Formula & Symmetry & Theory & Result \\
\hline
Tl2SCl4Br2 & I4/mmm & LDA & volume of the unit cell (Z = 2) 433.4 Å³ \\
Ba2CdAsP & Ima2 & GGA-PBEsol & volume of the unit cell (Z = 4) 615.1 Å³ \\
NaLiO8Cl2 & Amm2 & GGA-PBE & volume of the unit cell 329.1 Å³; number of formula units Z 2 \\
Mg3CdO4 & Pmn2_1 & r²SCAN+rVV10 & volume of the unit cell 203.4 Å³; number of formula units Z 2 \\
NaZn2AlTe4 & I-42m & r²SCAN+rVV10 & volume of the unit cell (16 atoms) 492.2 Å³ \\
SiGe7 & Amm2 & GGA-PBEsol & volume of the unit cell 361.0 Å³; number of atoms in the cell 16 \\
Bi3O4Cl & P4/mmm & r²SCAN+rVV10 & volume of the unit cell (8 atoms) 137.8 Å³ \\
YTOS & I4/mmm & GGA-PBEsol & volume of the unit cell 319.6 Å³; number of formula units Z 2 \\
Mg2Pb3 & R-3m & PET-OMAD-S (machine-learned potential) & volume of the unit cell (hexagonal axes) 401.1 Å³; number of formula units Z 3 \\
Co7GeSi6 & P4/mmm & GGA-PBEsol & volume of the unit cell (Z = 1) 149.5 Å³ \\
Cs4KCuO2Te & P4/mmm & MACE-MPA-0+D3(BJ) (machine-learned potential) & volume of the unit cell 318.2 Å³; number of atoms in the cell 9 \\
YNb2Ge2 & I4/mmm & r²SCAN & volume of the unit cell 195.5 Å³; number of formula units Z 2 \\